First-principles data

According to rigid-ion Morse (force field), Li4SiGeO6 [Cm, No. 8] has a conventional cell volume of 252.8 Å³, a number of formula units Z of 2 and a volume per atom of 10.53 Å³.

According to r²SCAN+rVV10, CuSnH2F8 [P-1] has a conventional cell volume (Z = 1) of 134.0 Å³.

According to r²SCAN+D3(BJ), SrTl2O2 [R-3m, No. 166] has a conventional cell volume (hexagonal axes) of 310.0 Å³, a number of atoms in the cell of 15 and a volume per atom of 20.67 Å³.

According to r²SCAN, YZr2Co2 [I4/mmm, No. 139] has a conventional cell volume of 195.7 Å³ and a number of formula units Z of 2.

At the r²SCAN level, YNi3ZnAl [P2/m] shows a conventional cell volume (6 atoms) of 87.12 Å³.

According to r²SCAN, Hf3Ti2In [Cmmm, No. 65] has a conventional cell volume (12 atoms) of 247.3 Å³.

At the r²SCAN level, ZnGa2SnN4 [Pmm2] shows a conventional cell volume (Z = 1) of 99.56 Å³.

At the SG4 level, Mg2PtO4 [Cmmm, No. 65] shows a conventional cell volume of 154.5 Å³ and a number of atoms in the cell of 14.

According to GGA-PBEsol, TaNiGa2 [I4/mmm] has a conventional cell volume of 116.0 Å³ and a number of atoms in the cell of 8.

At the r²SCAN level, AgCuZnAlSe4 [I-4] shows a conventional cell volume (Z = 2) of 367.7 Å³ and a volume per atom of 22.98 Å³.

At the r²SCAN level, MgAl2TiO6 [R-3] shows a conventional cell volume (hexagonal axes) of 307.2 Å³, a number of formula units Z of 3 and a volume per atom of 10.24 Å³.

According to GGA-PBE, Sr3MnP3 [Cmce, No. 64] has a conventional cell volume (Z = 8) of 1474 Å³ and a volume per atom of 26.33 Å³.